Calculated properties

AlAuTe2 (Ibam) was studied in r²SCAN+rVV10 shifted to the HSE06 gap, where its computed onset above band gap equals 0.78 eV, its onset of direct absorption at 10 per μm equals 2.77 eV, its direct absorption at 589 nm equals 0.88 per μm and its efficiency of an ideal solar cell 0.5 μm thick by direct absorption equals 18.5 %.